Simulation summary

formula & space group & theory & remark & result \\
\hline
tetragonal Hf$_{2}$CN & P4/mmm & PBE & - & unit cell volume (Z = 1) 48.80 Å³ \\
trigonal TiWS$_{2}$Te$_{2}$ & P3m1 & r2SCAN+D3(BJ) & - & unit cell volume (Z = 1) 133.7 Å³ \\
Ta3Pt & Pm-3n & optB88-vdW & - & unit-cell volume 139.8 Å³; number of formula units Z 2 \\
tetragonal BiIn$_{2}$Te$_{4}$ & I4/m & r2SCAN+rVV10 & - & conventional cell volume (14 atoms) 500.6 Å³ \\
Fe7Ni & Fm-3m & HSE12s & not the ground state & unit-cell volume (Z = 4) 413.6 Å³ \\
tetragonal TiPt$_{8}$ & I4/mmm & r2SCAN & - & unit-cell volume 272.7 Å³; number of atoms in the cell 18 \\
monoclinic Cs$_{3}$AlSb$_{2}$ & P2$_{1}$/c & r2SCAN+rVV10 & - & unit-cell volume 1075 Å³; number of atoms in the cell 24 \\
P2-sodium cobalt oxide & P6$_{3}$/mmc & LDA+U & - & cell volume (Z = 2) 72.14 Å³ \\
monoclinic Cd$_{2}$As$_{3}$P & C2 & r2SCAN & - & volume of the unit cell 295.8 Å³; number of formula units Z 2; volume per atom 24.65 Å³ \\
monoclinic La$_{6}$CSe$_{5}$ & C2/m & r2SCAN+rVV10 & - & unit cell volume (24 atoms) 648.2 Å³ \\
rhombohedral MoTe$_{2}$F & R$\bar{3}$m & PBEsol & - & unit cell volume (hexagonal axes, 12 atoms) 265.2 Å³ \\
tetragonal Ba$_{5}$Bi$_{2}$OSe & P4/mmm & SevenNet-0+D3(BJ) (machine-learned potential) & - & unit cell volume 341.7 Å³; number of atoms in the cell 9 \\
orthorhombic Ni$_{3}$Zn$_{3}$GaAs & Amm2 & PET-OMat-S (machine-learned potential) & - & unit cell volume 211.8 Å³; number of atoms in the cell 16 \\
rhombohedral ThHf$_{2}$N$_{2}$ & R$\bar{3}$m & r2SCAN & - & volume of the unit cell (hexagonal axes) 242.7 Å³; number of formula units Z 3; volume per atom 16.18 Å³ \\
trigonal RbMgAsCl$_{6}$ & P312 & r2SCAN & - & cell volume V (Z = 1) 269.8 Å³ \\
cubic LiMgRhZn & F$\bar{4}$3m & PBEsol & - & volume of the conventional unit cell 227.0 Å³; number of atoms in the cell 16 \\
monoclinic Na$_{3}$MoS$_{3}$ & C2/m & r2SCAN & - & unit cell volume 641.2 Å³; number of formula units Z 4 \\
hexagonal Ba$_{2}$LuAlO$_{5}$ & P6$_{3}$/mmc & HSE06 & - & volume of the unit cell (Z = 4) 610.2 Å³; volume per atom 16.95 Å³ \\
Th4AlGe & I422 & r2SCAN+rVV10 & - & unit cell volume 332.5 Å³; number of formula units Z 2; volume per atom 27.71 Å³ \\
orthorhombic NiGe & Pnma & LDA & - & unit cell volume (Z = 4) 101.3 Å³ \\
InAlO3 & R-3 & HSE06 & - & cell volume (hexagonal axes) 313.5 Å³; number of atoms in the cell 30 \\
orthorhombic Al$_{8}$N$_{7}$As & Fmm2 & PET-OMAD-S+D3(BJ) (machine-learned potential) & - & unit cell volume 731.0 Å³; number of formula units Z 4 \\
AlTe & R3m & HSE06+D3 & - & unit-cell volume (hexagonal axes, 12 atoms) 351.8 Å³ \\
tetragonal Si$_{2}$CGe & P$\bar{4}$m2 & PET-OMAD-S (machine-learned potential) & - & unit cell volume 119.7 Å³; number of atoms in the cell 8; volume per atom 14.96 Å³ \\
tetragonal FePt$_{6}$Cu & P4/mmm & HSE06 & doubtful & volume of the unit cell 116.3 Å³; number of atoms in the cell 8 \\
hexagonal LiLuZn & P$\bar{6}$2m & r2SCAN+SOC & - & unit cell volume (Z = 3) 178.8 Å³; volume per atom 19.87 Å³ \\
orthorhombic Fe$_{5}$Ni & Cmmm & PET-OMat-S (machine-learned potential) & - & unit cell volume 138.8 Å³; number of formula units Z 2; volume per atom 11.56 Å³ \\
monoclinic K$_{3}$Co$_{2}$BiO$_{6}$ & C2/m & PBEsol & not the ground state & conventional cell volume (Z = 2) 320.2 Å³ \\
cubic Pd$_{3}$In & Pm$\bar{3}$m & LDA & - & conventional cell volume 60.78 Å³; number of formula units Z 1 \\
WRu11 & R32 & PET-MAD-S 1.6 (machine-learned potential) & - & cell volume V (hexagonal axes, Z = 3) 493.3 Å³; volume per atom 13.70 Å³ \\
rhombohedral Ti$_{3}$C$_{2}$ & R$\bar{3}$m & MACE-MPA-0 (machine-learned potential) & - & unit cell volume (hexagonal axes, 15 atoms) 184.5 Å³ \\
rhombohedral Ga$_{2}$Al$_{2}$SbAs$_{3}$ & R3m & PET-MAD-S 1.6 (machine-learned potential) & - & conventional cell volume (hexagonal axes) 583.3 Å³; number of atoms in the cell 24 \\